With r2SCAN, we obtain for Ba2Pt3InSn4 (P-4m2) an absorptive part of the interband relative permittivity at 0.5 eV of 51, an absorptive part of the interband relative permittivity at 0.75 eV of 33, an absorptive part of the interband relative permittivity at 1 eV of 24, an absorptive part of the interband relative permittivity at 1.25 eV of 24, an absorptive part of the interband relative permittivity at 1.5 eV of 20 and an absorptive part of the interband relative permittivity at 2 eV of 16.
Calculations on the Ag$_\text{Ca}$ defect in Ca$_2$F$_2$Te (I4/mmm) (site fraction 1/10) with MACE-MPA-0 (machine-learned potential) yield a substitutional energy of 3.98 eV.
With strained cells' stresses (r²SCAN), we obtain for GeMg$_2$Te$_4$ (Pnma) (temperature: 900, bands: hse06, carriers: holes, doping: 19) a longitudinal (P-wave) modulus fed into AMSET of 61 GPa.
With HSE06, we obtain for As on Al's site in Al4Sb3As (P-43m) a (2+/+) CTL above the VBM of 0.27 eV, a (2+/+) CTL below the CBM of 1.16 eV, a (+/0) CTL above the VBM of 0.68 eV and a (+/0) CTL below the CBM of 0.75 eV.
With r²SCAN+rVV10, we obtain for FS$_2$SbSr (P4/nmm) a ρ of 4.49 g cm⁻³.
Calculations on a TiN(001)/Sr-terminated SrZrO$_3$(010) (orthorhombic perovskite structure) stack with r²SCAN+rVV10 yield an interfacial spacing d of 2.31 Å.
Calculations on C$_{12}$H$_{12}$O$_6$P$_2$Pb (C2/c) with r²SCAN+rVV10 yield an E$_f$ of -0.60 eV atom⁻¹.
With r²SCAN+rVV10, we obtain for Se$_4$V (C2/c) a shear modulus of 10.5 GPa, an elastic modulus (E) of 27.2 GPa, a transverse contraction ratio of 0.29, a ρ of 4.98 g cm⁻³, a B of 19.1 GPa and a universal elastic anisotropy index of 4.1.